When monoclinic NaSnBrCl2 (P21/m) is calculated with r2SCAN+rVV10, the n(Sn 5s) per atom summed over filled states is 1.9, the DOS-weighted average of E − E_VBM over occupied Sn 5s states is -4.79 eV, the n(Sn 5p) per atom summed over filled states is 1.4, the n(Br 4p) per atom summed over filled states is 5.6, the DOS-weighted average of E − E_VBM over occupied Br 4p states is -1.27 eV and the n(Cl 3p) per atom summed over filled states is 5.5.

We ran r2SCAN+U on rhombohedral Rb2MnU3O11 (R-3c) (calculated at 300 K) and found that its cubic anharmonic force as a percentage of the harmonic force at classical thermal displacements is 14, its four-phonon share of heat-carrying phonon scattering in per cent is 8 and its coherence contribution to lattice thermal conductivity in percent is 17.

We ran r2SCAN on a (3-2-12) slab of rhombohedral Ba7Nb(BO3)6 (R-3) (top layer O, then 2 O, from the bulk band edges) and found that its conduction band minimum below the vacuum level is 1.87 eV.

When trigonal Rh3In2Sn (P-3m1) is calculated with r2SCAN, the NN Rh–Sn separation is 2.76 Å and the NN Rh–In separation is 2.77 Å.

When trigonal RbTlRuBr6 (P312) is calculated with r2SCAN+rVV10, the E_hull is 92 meV/atom, the cohesion energy is 2.92 eV/atom, the crystal density is 4.65 g/cm³ and the E_form (SOC) is -0.819 eV/atom.

We ran r2SCAN+U on monoclinic CuMgSi2O6 (C2/c) and found that its E_hull is 47 meV/atom and its crystal density is 3.87 g/cm³.

We ran r2SCAN on YNiCuSi2 (I-4m2) and found that its room-temperature resistivity is 10.6 uOhm cm.

We ran r2SCAN on tetragonal Nb5Fe4Si4 (I4/m) and found that its C16 is 2.3 GPa.